Computed values

Q: What does r²SCAN+rVV10 give for MgZnTe2 (space group P-4m2)?
A: The magnetic moment is 0.00 μB/atom.

Task: estimate the r2SCAN meta-GGA result for GeIrTb (space group Pnma, no. 62) (remark: 4f moments left out).
Answer: magnetic moment 0.00 μB/atom

Q: What does r²SCAN+rVV10 give for CrGeNaSe$_3$ (space group P2$_1$/m, no. 11)?
A: The magnetic moment is 0.50 μB/atom.

Q: What does optB86b-vdW+U give for MnGa2BiO8 (space group Cmmm) (on the lattice of MnGa2SbO8)?
A: The magnetic moment is 0.17 μB/atom.

Task: estimate the r2SCAN meta-GGA result for CoGa$_2$SrZn (space group P4/mmm, no. 123).
Answer: magnetic moment 0.21 μB/atom

Task: estimate the r²SCAN+U result for K4AgPu3O12 (space group C2/m).
Answer: magnetic moment 0.25 μB/atom

Task: estimate the GGA-PBEsol result for Co2RuNiCu3 (space group Amm2).
Answer: magnetic moment 0.21 μB/atom

Task: estimate the r2SCAN meta-GGA result for InMnPt$_2$ (space group Pmmn, no. 59).
Answer: magnetic moment 0.00 μB/atom

Q: What does HSE06+D3 give for Cu$_2$OsTeTi$_8$ (space group P3m1, no. 156) (remark: the magnetic order is undecided)?
A: The magnetic moment is 0.00 μB/atom.

Q: What does r2SCAN meta-GGA give for CaMgY (space group P4/nmm, no. 129)?
A: The magnetic moment is 0.00 μB/atom.

Q: What does r²SCAN+SOC give for MnAl (space group Pm-3m) (+1.6% biaxial strain in the (110) plane)?
A: The magnetic moment is 1.67 μB/atom.

Q: What does r²SCAN+U give for NiV11O18 (space group P1)?
A: The magnetic moment is 0.63 μB/atom.

Task: estimate the r2SCAN meta-GGA result for Sc12MgFe6 (space group Im-3).
Answer: magnetic moment 0.39 μB/atom

Task: estimate the HSEsol result for α-VIr (space group Cmmm) (remark: in its own antiferromagnetic order).
Answer: magnetic moment 0.00 μB/atom

Task: estimate the r²SCAN+U+rVV10 result for MnF5 (space group Pbcm).
Answer: magnetic moment 0.33 μB/atom

Task: estimate the HSE06 hybrid DFT result for BaF$_5$NW (space group Pmn2$_1$, no. 31).
Answer: magnetic moment 0.00 μB/atom

Q: What does r2SCAN meta-GGA give for AuFePd$_2$ (space group P4/mmm, no. 123)?
A: The magnetic moment is 0.97 μB/atom.

Task: estimate the GGA-PBEsol result for LaCoSb2 (space group P4/nmm).
Answer: magnetic moment 0.20 μB/atom

Q: What does GGA-PBEsol give for Mn2PtAl3 (space group Pmmm) (spins up-down-up-down)?
A: The magnetic moment is 0.00 μB/atom.

Q: What does r2SCAN meta-GGA give for Ni5Cu2Zn4 (space group P-1)?
A: The magnetic moment is 0.00 μB/atom.

Task: estimate the r2SCAN meta-GGA result for Rb2Rh(IO3)6 (space group R-3).
Answer: magnetic moment 0.00 μB/atom

Q: What does r2SCAN meta-GGA give for IrMnZr (space group Imma, no. 74)?
A: The magnetic moment is 0.00 μB/atom.

Q: What does r2SCAN meta-GGA give for CuPt$_7$ (space group Fm$\bar{3}$m, no. 225)?
A: The magnetic moment is 0.00 μB/atom.

Task: estimate the r2SCAN meta-GGA result for ErNiSi$_2$Zn (space group Cmmm, no. 65) (remark: 4f moments left out).
Answer: magnetic moment 0.00 μB/atom

Q: What does r2SCAN meta-GGA give for AsGePr$_2$ (space group Cmcm, no. 63) (remark: 4f moments left out)?
A: The magnetic moment is 0.00 μB/atom.

Task: estimate the GGA-PBEsol result for O$_6$SnV$_2$ (space group P$\bar{3}$1m, no. 162) (spins ferromagnetic).
Answer: magnetic moment 0.19 μB/atom

Q: What does DFT-LDA give for gamma′-Co$_3$Ti (+2.4% biaxial strain in the (110) plane, other dimensions held)?
A: The magnetic moment is 0.65 μB/atom.

Task: estimate the r2SCAN meta-GGA result for Fe$_{12}$Sb$_7$Tb$_5$ (space group P4/mmm, no. 123) (remark: 4f moments left out; the magnetic order is undecided).
Answer: magnetic moment 1.37 μB/atom

Task: estimate the GGA-PBEsol result for Ga$_2$MnRu$_3$ (space group P$\bar{3}$m1, no. 164).
Answer: magnetic moment 0.40 μB/atom

Task: estimate the WC result for MnPd$_7$ (space group Cmmm, no. 65).
Answer: magnetic moment 0.58 μB/atom

Task: estimate the r2SCAN meta-GGA result for Ta3NbFe4Co4Ga4 (space group P-43m) (at 2 GPa).
Answer: magnetic moment 0.25 μB/atom

Q: What does MS2 give for MnPt (space group P4/mmm, no. 123) (remark: in its own antiferromagnetic order)?
A: The magnetic moment is 0.00 μB/atom.